## tetragonal CaPdBi2 [P4/nmm, no. 129]
r²SCAN+rVV10 results
E_hull: 23 meV atom⁻¹
cohesive energy: 3.55 eV per atom
DOS at the Fermi level: 0.43 per eV per atom
bare electronic specific heat coefficient γ: 4.04 mJ/(mol K²)
ρ_calc: 9.11 g/cm³
formation enthalpy with spin-orbit coupling: -0.593 eV per atom

## hexagonal CePd2Ga3 [P6/mmm, no. 191]
DFT-r2SCAN results
E_hull: 13 meV atom⁻¹
DOS at the Fermi level: 0.53 per eV per atom
bare electronic specific heat coefficient γ: 7.50 mJ/(mol K²)
ρ_calc: 8.67 g/cm³

## tetragonal TiCoAl2 [P4/mmm, no. 123]
DFT-r2SCAN results
E_hull: 51 meV atom⁻¹
cohesive energy: 4.62 eV per atom
DOS at the Fermi level: 0.43 per eV per atom
bare electronic specific heat coefficient γ: 4.04 mJ/(mol K²)
ρ_calc: 4.84 g/cm³

## CaFe2Al [Pmma]
DFT-r2SCAN results
E_hull: 142 meV atom⁻¹
cohesive energy: 3.79 eV per atom
DOS at the Fermi level: 0.59 per eV per atom
bare electronic specific heat coefficient γ: 5.56 mJ/(mol K²)
ρ_calc: 4.05 g/cm³

## Ca3MnTa3N8 [R-3m]
DFT-r2SCAN results
E_hull: 61 meV atom⁻¹
cohesive energy: 6.04 eV per atom
DOS at the Fermi level: 0.17 per eV per atom
bare electronic specific heat coefficient γ: 6.0 mJ/(mol K²)
ρ_calc: 7.45 g/cm³
formation enthalpy with spin-orbit coupling: -1.256 eV per atom

## orthorhombic VRu2Rh5 [Fmm2, no. 42]
DFT-r2SCAN results
E_hull: 52 meV atom⁻¹
cohesive energy: 5.72 eV per atom
DOS at the Fermi level: 1.06 per eV per atom
bare electronic specific heat coefficient γ: 19.92 mJ/(mol K²)
ρ_calc: 11.77 g/cm³

## cubic Sc3MgO [Pm-3m, no. 221]
DFT-r2SCAN results
E_hull: 0.0 meV atom⁻¹
cohesive energy: 4.65 eV per atom
DOS at the Fermi level: 0.52 per eV per atom
bare electronic specific heat coefficient γ: 6.10 mJ/(mol K²)
ρ_calc: 3.24 g/cm³

## V2WGe6 [C222]
DFT-r2SCAN results
E_hull: 114 meV atom⁻¹
cohesive energy: 4.55 eV per atom
DOS at the Fermi level: 0.25 per eV per atom
bare electronic specific heat coefficient γ: 5.22 mJ/(mol K²)
ρ_calc: 9.03 g/cm³
formation enthalpy with spin-orbit coupling: -0.028 eV per atom

## Fe2NiIr [I4/mmm]
DFT-r2SCAN results
E_hull: 57 meV atom⁻¹
cohesive energy: 5.38 eV per atom
DOS at the Fermi level: 0.60 per eV per atom
bare electronic specific heat coefficient γ: 5.60 mJ/(mol K²)
ρ_calc: 12.22 g/cm³
formation enthalpy with spin-orbit coupling: -0.106 eV per atom

## orthorhombic Ag3Au13 [Amm2, no. 38]
DFT-r2SCAN results
E_hull: 4 meV atom⁻¹
cohesive energy: 3.36 eV per atom
DOS at the Fermi level: 0.24 per eV per atom
bare electronic specific heat coefficient γ: 9.0 mJ/(mol K²)
ρ_calc: 17.14 g/cm³
formation enthalpy with spin-orbit coupling: -0.039 eV per atom

## tetragonal Sc2Ir3PtSi4 [P-4m2, no. 115]
DFT-r2SCAN results
E_hull: 39 meV atom⁻¹
cohesive energy: 6.40 eV per atom
DOS at the Fermi level: 0.32 per eV per atom
bare electronic specific heat coefficient γ: 7.7 mJ/(mol K²)
ρ_calc: 10.19 g/cm³
formation enthalpy with spin-orbit coupling: -1.013 eV per atom

## monoclinic Nb2PdSe5 [C2/m, no. 12]
DFT-r2SCAN results
E_hull: 9 meV atom⁻¹
cohesive energy: 4.56 eV per atom
DOS at the Fermi level: 0.30 per eV per atom
bare electronic specific heat coefficient γ: 5.76 mJ/(mol K²)
ρ_calc: 6.55 g/cm³